MACE-MPA-0 (machine-learned potential) gives ordered Sr0.5Ca0.5O in I41/amd (+3% strain along [110], no Poisson relaxation) a strain energy of 7.193 meV atom⁻¹ and an applied uniaxial stress (σ > 0 for tension) of 4.701 GPa. r2SCAN predicts that Al2PAs in P-4m2 (-2.4% uniaxial strain along [001]) has a strain energy of 3.322 meV atom⁻¹ and an applied uniaxial stress (σ > 0 for tension) of -1.987 GPa. SCAN predicts that Rb2TeO2F4 in I4/m (-2.25% uniaxial strain parallel to [100]) has a strain energy of 0.766 meV atom⁻¹ and an applied uniaxial stress (σ > 0 for tension) of -0.444 GPa. PET-OMat-S+D3(BJ) (machine-learned potential) gives ordered In0.2Al0.8N in R-3m ((0001) biaxial strain, ε = +0.8%) a strain energy of 2.428 meV atom⁻¹ and a mean in-plane stress (negative in compression) of 5.029 GPa. LDA predicts that ordered Ga0.5Al0.5BN2 in Pm ((010) biaxial strain, ε = +1.5%) has a strain energy of 7.610 meV atom⁻¹ and a mean in-plane stress (negative in compression) of 10.18 GPa. PET-MAD-S 1.6 (machine-learned potential) predicts that Zr3Ti3Ge2As in P-62m ((0001) biaxial strain, ε = +2%) has a strain energy of 7.870 meV atom⁻¹ and a mean in-plane stress (negative in compression) of 3.322 GPa. LDA predicts that beta-GaS in P63/mmc (shear strain of +3.38% between the [1-100] and [11-20] directions) has a strain energy of 3.185 meV atom⁻¹ and a shear stress component of 1.445 GPa. EAM (force field) gives NiAgCu2 in P2/m ((100) biaxial strain, ε = +1%) a strain energy of 1.315 meV atom⁻¹ and a mean in-plane stress (negative in compression) of 1.541 GPa. PET-OMAD-S+D3(BJ) (machine-learned potential) predicts that MgGeO3 in R3 (ε_biax = -3.6% in the (0001) plane, all other strains zero) has a strain energy of 41.27 meV atom⁻¹ and a mean in-plane stress (negative in compression) of -21.03 GPa. GAM gives ordered HgS0.25Te0.75 in P-43m ((001) biaxial strain, ε = -1.5%) a strain energy of 1.823 meV atom⁻¹ and a mean in-plane stress (negative in compression) of -0.496 GPa. r2SCAN gives hexagonal close-packed Al (+1.6% strain along [0001], no Poisson relaxation) (remark: doubtful) a strain energy of 3.084 meV atom⁻¹. rVV10 predicts that CuAu-type In0.5Ga0.5P (+1% strain along [001], no Poisson relaxation) has a strain energy of 0.699 meV atom⁻¹ and an applied uniaxial stress (σ > 0 for tension) of 1.008 GPa. AM05 gives tetragonal AgInSe2 (ε_biax = +1.5% in the (110) plane, all other strains zero) a strain energy of 4.150 meV atom⁻¹ and a mean in-plane stress (negative in compression) of 1.591 GPa. PBEsol gives GeS2 in I-42d (-3% uniaxial strain parallel to [001]) a strain energy of 0.916 meV atom⁻¹ and an applied uniaxial stress (σ > 0 for tension) of -0.391 GPa. rigid-ion Morse (force field) gives ordered Mg0.25Zn0.75O in P-43m (-3% uniaxial strain parallel to [001]) a strain energy of 1.176 meV atom⁻¹ and an applied uniaxial stress (σ > 0 for tension) of -0.965 GPa. PET-OMat-S (machine-learned potential) gives NiAs-type PtSn in P63/mmc ((11-20) biaxial strain, ε = +0.75%) a strain energy of 1.253 meV atom⁻¹ and a mean in-plane stress (negative in compression) of 1.215 GPa.